r2SCAN+D3(BJ) predicts that As2S3 (space group C2/m) has a unit cell volume (Z = 4) of 434.1 Å³ and a volume per atom of 21.71 Å³.
r²SCAN predicts that Mg2CoH6 (space group Cm, no. 8) has a unit-cell volume of 315.0 Å³ and a number of atoms in the cell of 36.
SevenNet-0 (machine-learned potential) predicts that SnO2 (space group P6322, no. 182) has a volume of the unit cell (12 atoms) of 295.3 Å³.
r2SCAN+rVV10 gives ScBi2Te4 (space group R-3m) a volume of the unit cell (hexagonal axes, Z = 3) of 674.8 Å³ and a volume per atom of 32.13 Å³.
SevenNet-0 (machine-learned potential) predicts that MgSbO3 (space group R-3) has a conventional cell volume (hexagonal axes) of 380.3 Å³ and a number of atoms in the cell of 30.
EAM (force field) predicts that Ti3CuAl2 (space group P2/m) has a unit cell volume of 98.65 Å³ and a number of formula units Z of 1.
mBEEF predicts that Hf2TiSiO8 (space group I-4m2, no. 119) has a conventional cell volume (24 atoms) of 271.3 Å³.
HSE gives Ga2O3 (space group C2/c, no. 15) a unit cell volume (Z = 16) of 829.6 Å³.